At the r2SCAN+rVV10 level, In₅BiSe in P2₁/m shows a volume of 29 Å³ per atom.